First-principles data

At the r2SCAN+rVV10 level, Si2BAs (I-42d) shows an E_form of -0.1 eV/atom. According to PET-OMat-S (machine-learned potential), NaInGa2S4 (I4/m) has an E_form of -0.7 eV/atom. According to r2SCAN+U+rVV10, (NH4)2VOF4 (Pna21) has an E_form of -1.5 eV/atom. At the r2SCAN level, Hf4PSe5 (C2/m) shows an E_form of -1.5 eV/atom. At the r2SCAN level, intermetallic CrMnCoGa (F-43m) shows an E_form of -0.2 eV/atom. According to SevenNet-0 (machine-learned potential), intermetallic Mg6AgGa (I4/mmm) has an E_form of -0.1 eV/atom. At the r2SCAN level, intermetallic Cu2Au (Cmcm) shows an E_form of 0.0 eV/atom. According to r2SCAN, ordered Mg0.5Zn0.5Pd3 (P4/mmm) has an E_form of -0.4 eV/atom. According to HSE06, LaGaO3 (lanthanum gallate) (Imma) has an E_form of -2.8 eV/atom. According to r2SCAN, Sr3PaTi2O9 (strontium protactinium titanium oxide) (P-3m1) has an E_form of -3.4 eV/atom. According to r2SCAN0, CsAlO2 (cesium aluminate) (I4/mmm) has an E_form of -2.7 eV/atom. At the r2SCAN+rVV10 level, PbCdSn2S4 (lead cadmium tin sulfide) (Pm) shows an E_form of -0.6 eV/atom. At the r2SCAN level, intermetallic Co2Al3 (I4/mmm) shows an E_form of -0.5 eV/atom. At the r2SCAN level, CaBi2SnO8 (calcium bismuth tin oxide) (P-1) shows an E_form of -1.5 eV/atom. At the r2SCAN level, CoNi6Zn3 (P21/m) shows an E_form of -0.1 eV/atom. At the AM05 level, PtCuPTe2 (Cmc2_1) (remark: doubtful: it includes the strain energy of another functional's geometry) shows an E_form of -0.2 eV/atom.